First-principles data

formula; symmetry; theory; result
RaNiMn2O6; Cm; r2SCAN meta-GGA; volume of the unit cell (20 atoms) 274.6 Å³
BeThN2; I-42d; r2SCAN+rVV10; "volume of the unit cell (Z = 4) 190.2 Å³; volume per atom 11.89 Å³"